Mn6Ir2N in #139 / r2SCAN / cell volume V (18 atoms): 230.9 Å³
CoIr3Ga12 in #38 / MACE-MPA-0 (machine-learned potential) / unit-cell volume: 557.5 Å³ / number of atoms in the cell: 32
Nb4TiC2N3 in P-6m2 / rSCAN / cell volume V (Z = 1): 111.1 Å³
(SF3)(BF4) in #146 / r2SCAN+rVV10 / cell volume V (hexagonal axes): 457.1 Å³ / number of formula units Z: 3
Hf3N4 in #220 / PET-OMAD-S (machine-learned potential) / cell volume (Z = 4): 420.8 Å³ / volume per atom: 15.03 Å³
Cu / PET-OMat-S (machine-learned potential) / volume of the unit cell (4 atoms): 47.13 Å³
Co2Ta4Se13 in #12 / r2SCAN+rVV10 / unit cell volume: 831.8 Å³ / number of atoms in the cell: 38
ordered Zn2AsI0.5Br0.5 in #82 / SevenNet-0 (machine-learned potential) / unit cell volume: 445.7 Å³ / number of atoms in the cell: 16 / volume per atom: 27.86 Å³
Sn2PtS3Se3 in #156 / rev-vdW-DF2 / cell volume V (9 atoms): 205.7 Å³
CaBi2Ta2O9 in Cmc21 / r2SCAN+rVV10 / conventional cell volume: 733.6 Å³ / number of formula units Z: 4 / volume per atom: 13.10 Å³
AsTeS2 in #1 / r2SCAN+rVV10 / volume of the unit cell: 232.7 Å³ / number of formula units Z: 2
MgRuIn in Amm2 / PET-MAD-S 1.6 (machine-learned potential) / cell volume (Z = 4): 204.9 Å³
Mg2AsP7 in #1 / PET-OMAD-S (machine-learned potential) / volume of the unit cell: 197.2 Å³ / number of formula units Z: 1
tetragonal SrRuO3 in #140 / SevenNet-l3i5 (machine-learned potential) / volume of the unit cell: 251.3 Å³ / number of formula units Z: 4 / volume per atom: 12.57 Å³
CsCl-type RbI in #221 / r2SCAN+rVV10 / unit-cell volume: 83.34 Å³ / number of atoms in the cell: 2 / volume per atom: 41.67 Å³
MoVRuC in #164 / r2SCAN+SOC / cell volume: 96.69 Å³ / number of formula units Z: 2 / volume per atom: 12.09 Å³
TmInSnBr6 in #149 / r2SCAN+rVV10 / cell volume V: 320.9 Å³ / number of atoms in the cell: 9 / volume per atom: 35.66 Å³
LiRuP in #189 / PET-OMat-S (machine-learned potential) / unit-cell volume (Z = 3): 114.8 Å³ / volume per atom: 12.75 Å³
Rb2Mn3S4 in P1 / r2SCAN+rVV10 / cell volume V (Z = 2): 429.8 Å³
thortveitite-type Mn2P2O7 in C2/m / HSE06 / volume of the conventional unit cell: 254.3 Å³ / number of formula units Z: 2
Nb2CoIr3 in C2/m / PBEsol / volume of the conventional unit cell: 178.0 Å³ / number of formula units Z: 2
Lu3Au3Sb4 in I-43d / r2SCAN / unit cell volume: 939.2 Å³ / number of formula units Z: 4
alpha-WCl6 / HSEsol / cell volume V (hexagonal axes): 595.4 Å³ / number of atoms in the cell: 21 / volume per atom: 28.35 Å³
Nb2O3 in #15 / r2SCAN / unit cell volume: 226.0 Å³ / number of formula units Z: 4